Task: estimate the r2SCAN+U result for NaFeGeO<sub>4</sub> [Pc, #7].
Answer: ρ<sub>calc</sub> 3.39 g/cm^3

Q: What does r2SCAN meta-GGA give for NaCaP [Amm2, #38]?
A: The ρ<sub>calc</sub> is 2.21 g/cm^3, the energy relative to competing phases is 38 meV/atom and the E<sub>coh</sub> per atom is 3.14 eV/atom.

As measured, LuCuSe2 (trigonal, P-3) has a density of 7.35 g/cm³ (X-ray).
Task: estimate the r2SCAN+rVV10 result for LuCuSe2 [P3m1].
Answer: ρ<sub>calc</sub> 7.52 g/cm^3 and E<sub>coh</sub> per atom 4.88 eV/atom

Q: What does r2SCAN+rVV10 give for CrTcCl<sub>6</sub> [R-3, #148]?
A: The ρ<sub>calc</sub> is 3.65 g/cm^3, the energy relative to competing phases is 77 meV/atom, the E<sub>coh</sub> per atom is 3.49 eV/atom and the electronic DOS g(E<sub>F</sub>) is 0.29 per eV per atom.

Task: estimate the r2SCAN meta-GGA result for ScNiRh<sub>2</sub>B [Pmma, #51].
Answer: ρ<sub>calc</sub> 8.19 g/cm^3, E<sub>coh</sub> per atom 5.89 eV/atom and electronic DOS g(E<sub>F</sub>) 0.074 per eV per atom

Q: What does r2SCAN meta-GGA give for AgC4N3 [R-3c]?
A: The ρ<sub>calc</sub> is 3.04 g/cm^3, the energy relative to competing phases is 530 meV/atom and the E<sub>coh</sub> per atom is 5.44 eV/atom.

In experiments on Fe2O3 (hematite, R-3c), the density is 5.1 g/cm³ (natural mineral).
Q: What does r2SCAN meta-GGA give for Fe2O3 [Cm]?
A: The ρ<sub>calc</sub> is 4.83 g/cm^3.

Task: estimate the r2SCAN meta-GGA result for Mg<sub>2</sub>SbN<sub>3</sub> [P4<sub>2</sub>/mnm, #136].
Answer: ρ<sub>calc</sub> 4.17 g/cm^3, energy relative to competing phases 39 meV/atom and E<sub>coh</sub> per atom 3.88 eV/atom

Task: estimate the r2SCAN+rVV10 result for SrSe<sub>2</sub>O<sub>5</sub> [P-1, #2].
Answer: ρ<sub>calc</sub> 4.35 g/cm^3, energy relative to competing phases -24 meV/atom and E<sub>coh</sub> per atom 4.33 eV/atom

Q: What does r2SCAN+rVV10 give for GeNBr [P2<sub>1</sub>, #4]?
A: The ρ<sub>calc</sub> is 4.07 g/cm^3 and the E<sub>coh</sub> per atom is 3.82 eV/atom.

Q: What does r2SCAN+U+rVV10 give for NaMnPO<sub>4</sub>·H<sub>2</sub>O [Pmn2<sub>1</sub>, #31]?
A: The ρ<sub>calc</sub> is 3.06 g/cm^3.